Computed values

With SOGGA, we obtain for WAlO4 in C2/m a unit cell volume of 237.6 Å³, a number of formula units Z of 4 and a volume per atom of 9.901 Å³.
With SevenNet-0+D3(BJ) (machine-learned potential), we obtain for ordered ReSe0.5Te1.5 in P-1, triclinic a unit cell volume (12 atoms) of 280.4 Å³.